First-principles data

With MACE-MPA-0 (machine-learned potential), we obtain for Pb2NbSnO6 (space group Pmm2) a volume of the conventional unit cell of 161.1 Å³ and a number of formula units Z of 1.
Calculations on Co2Sn3Pb (space group Fmm2) with PET-OMat-S (machine-learned potential) yield a volume of the unit cell (Z = 4) of 462.1 Å³.